Computed values

Calculations on Mg2AgAu5 (Pbam) with DFT (r2SCAN) yield an interband ε2 (3 eV) of 7.3 and an interband ε2 (5 eV) of 4.0.
Calculations on SrPt2SnSb (P4/nmm) with DFT (r2SCAN) yield an interband ε2 (3 eV) of 6.2 and an interband ε2 (5 eV) of 6.5.
With r2SCAN+rVV10, we obtain for PtSe (R-3m) an interband ε2 (0.5 eV) of 32, an interband ε2 (0.75 eV) of 17, an interband ε2 (1 eV) of 22, an interband ε2 (1.25 eV) of 24, an interband ε2 (1.5 eV) of 20 and an interband ε2 (2 eV) of 18.
With r2SCAN+rVV10, we obtain for Y4SbSe2 (Cmcm) an interband ε2 (0.5 eV) of 58, an interband ε2 (0.75 eV) of 39, an interband ε2 (1 eV) of 25, an interband ε2 (1.25 eV) of 17, an interband ε2 (1.5 eV) of 13 and an interband ε2 (2 eV) of 10.
Calculations on Cr2MnAl (Immm) with DFT (r2SCAN) yield an interband ε2 (0.5 eV) of 18, an interband ε2 (0.75 eV) of 29, an interband ε2 (1 eV) of 29, an interband ε2 (1.25 eV) of 29, an interband ε2 (1.5 eV) of 24 and an interband ε2 (2 eV) of 17.
Calculations on MoNiRh (Imm2) with DFT (r2SCAN) yield an interband ε2 (3 eV) of 33 and an interband ε2 (5 eV) of 10.
With DFT (r2SCAN), we obtain for CaRhSn5 (P4/mmm) an interband ε2 (0.5 eV) of 72, an interband ε2 (0.75 eV) of 73, an interband ε2 (1 eV) of 56, an interband ε2 (1.25 eV) of 42, an interband ε2 (1.5 eV) of 36 and an interband ε2 (2 eV) of 26.
With DFT (r2SCAN), we obtain for HfTaGa (Fmmm) an interband ε2 (3 eV) of 16 and an interband ε2 (5 eV) of 8.2.
Calculations on Ti3Ni2Ru (P4/mmm) with DFT (r2SCAN) yield an interband ε2 (0.5 eV) of 83, an interband ε2 (0.75 eV) of 54, an interband ε2 (1 eV) of 27, an interband ε2 (1.25 eV) of 20, an interband ε2 (1.5 eV) of 21 and an interband ε2 (2 eV) of 14.
Calculations on SrCaAgAu (F-43m) with DFT (r2SCAN) yield an interband ε2 (3 eV) of 5.4 and an interband ε2 (5 eV) of 5.2.
Calculations on Pd3Te2 (Cmcm) with DFT (r2SCAN) yield an interband ε2 (3 eV) of 8.0 and an interband ε2 (5 eV) of 5.8.
Calculations on CaRhIn2 (Cmcm) with DFT (r2SCAN) yield an interband ε2 (0.5 eV) of 42, an interband ε2 (0.75 eV) of 32, an interband ε2 (1 eV) of 29, an interband ε2 (1.25 eV) of 29, an interband ε2 (1.5 eV) of 18 and an interband ε2 (2 eV) of 11.
With DFT (r2SCAN), we obtain for Eu4Ir (I41/amd) an interband ε2 (3 eV) of 8.1 and an interband ε2 (5 eV) of 4.1.
With DFT (r2SCAN), we obtain for Ta2RhPt6 (C2/m) an interband ε2 (3 eV) of 27 and an interband ε2 (5 eV) of 10.
With DFT (r2SCAN), we obtain for EuZnPH (P63mc) an interband ε2 (0.5 eV) of 11, an interband ε2 (0.75 eV) of 8.7, an interband ε2 (1 eV) of 5.8, an interband ε2 (1.25 eV) of 4.2, an interband ε2 (1.5 eV) of 3.5 and an interband ε2 (2 eV) of 2.0.
With DFT (r2SCAN), we obtain for Y2Ni6B (R-3m) an interband ε2 (3 eV) of 14 and an interband ε2 (5 eV) of 5.7.
Calculations on Ca2Cu3AuGa4 (P-4m2) with DFT (r2SCAN) yield an interband ε2 (3 eV) of 4.2 and an interband ε2 (5 eV) of 6.5.
Calculations on Y2MoRu3 (R-3m) with DFT (r2SCAN) yield an interband ε2 (3 eV) of 19 and an interband ε2 (5 eV) of 8.8.
Calculations on Y6Mg2C (C2/m) with DFT (r2SCAN) yield an interband ε2 (3 eV) of 11 and an interband ε2 (5 eV) of 3.8.
With r2SCAN+rVV10, we obtain for Y4GeSb2Se (P2/m) an interband ε2 (0.5 eV) of 23, an interband ε2 (0.75 eV) of 13, an interband ε2 (1 eV) of 13, an interband ε2 (1.25 eV) of 13, an interband ε2 (1.5 eV) of 11 and an interband ε2 (2 eV) of 11.
With DFT (r2SCAN), we obtain for YbSiO3 (Pm-3m) an interband ε2 (0.5 eV) of 0.54, an interband ε2 (0.75 eV) of 0.26, an interband ε2 (1 eV) of 0.19, an interband ε2 (1.25 eV) of 0.33, an interband ε2 (1.5 eV) of 0.88 and an interband ε2 (2 eV) of 0.97.
With DFT (r2SCAN), we obtain for WRu3 (Imm2) an interband ε2 (0.5 eV) of 109, an interband ε2 (0.75 eV) of 67, an interband ε2 (1 eV) of 45, an interband ε2 (1.25 eV) of 44, an interband ε2 (1.5 eV) of 42 and an interband ε2 (2 eV) of 42.
With DFT (r2SCAN), we obtain for Y2RhIn3 (Pmm2) an interband ε2 (0.5 eV) of 70, an interband ε2 (0.75 eV) of 36, an interband ε2 (1 eV) of 25, an interband ε2 (1.25 eV) of 23, an interband ε2 (1.5 eV) of 22 and an interband ε2 (2 eV) of 16.
With r2SCAN+rVV10, we obtain for UAsTe (P4/nmm) an interband ε2 (0.5 eV) of 26, an interband ε2 (0.75 eV) of 21, an interband ε2 (1 eV) of 25, an interband ε2 (1.25 eV) of 15, an interband ε2 (1.5 eV) of 9.7 and an interband ε2 (2 eV) of 7.2.
With DFT (r2SCAN), we obtain for Cu2O (P21/m) an interband ε2 (0.5 eV) of 3.7, an interband ε2 (0.75 eV) of 3.5, an interband ε2 (1 eV) of 4.6, an interband ε2 (1.25 eV) of 5.4, an interband ε2 (1.5 eV) of 6.0 and an interband ε2 (2 eV) of 6.6.
Calculations on La3YO (Pm-3m) with r2SCAN+rVV10 yield an interband ε2 (0.5 eV) of 82, an interband ε2 (0.75 eV) of 49, an interband ε2 (1 eV) of 36, an interband ε2 (1.25 eV) of 29, an interband ε2 (1.5 eV) of 27 and an interband ε2 (2 eV) of 17.
Calculations on BaMg12 (I4/mmm) with DFT (r2SCAN) yield an interband ε2 (3 eV) of 4.1 and an interband ε2 (5 eV) of 0.86.
With DFT (r2SCAN), we obtain for Sr3Pd2Al4 (C2/m) an interband ε2 (3 eV) of 5.6 and an interband ε2 (5 eV) of 4.1.
With DFT (r2SCAN), we obtain for Mg2RhGe (R3m) an interband ε2 (0.5 eV) of 24, an interband ε2 (0.75 eV) of 42, an interband ε2 (1 eV) of 26, an interband ε2 (1.25 eV) of 21, an interband ε2 (1.5 eV) of 17 and an interband ε2 (2 eV) of 11.
Calculations on CaSc3Al8 (R3m) with DFT (r2SCAN) yield an interband ε2 (0.5 eV) of 73, an interband ε2 (0.75 eV) of 35, an interband ε2 (1 eV) of 23, an interband ε2 (1.25 eV) of 24, an interband ε2 (1.5 eV) of 26 and an interband ε2 (2 eV) of 34.
With r2SCAN+U, we obtain for Cu3Ni4ZrO12 (Im-3) an interband ε2 (0.5 eV) of 33, an interband ε2 (0.75 eV) of 17, an interband ε2 (1 eV) of 11, an interband ε2 (1.25 eV) of 8.7, an interband ε2 (1.5 eV) of 7.5 and an interband ε2 (2 eV) of 4.0.
Calculations on UCo2Ge2 (I4/mmm) with DFT (r2SCAN) yield an interband ε2 (3 eV) of 9.2 and an interband ε2 (5 eV) of 11.